When MgSbTe [P4/mmm] is calculated with r2SCAN+rVV10, the volume of the unit cell is 184.1 Å³ and the number of atoms in the cell is 6.
When SnGe [Cm] is calculated with r²SCAN, the volume of the unit cell (24 atoms) is 695.4 Å³ and the volume per atom is 28.98 Å³.